Computed values

Sr3P6O6N8 in P-3
functional: DFT (r2SCAN)
mean Bader basin volume (Sr): 17.2 Å³
mean Bader basin volume (P): 3.2 Å³
mean Bader basin volume (O): 15.1 Å³
mean Bader basin volume (N): 14.8 Å³

pseudowollastonite-type strontium metasilicate, Si-site B (B_Si) (site 1 of 2), 1 in 6
functional: DFT (PBEsol)
net spin moment of the cell: 1 μB
largest spin moment on one atom: 0.332 μB